1. Ti3AlN2 [P63/mmc]: r2SCAN ΔE_f -1.52 eV per atom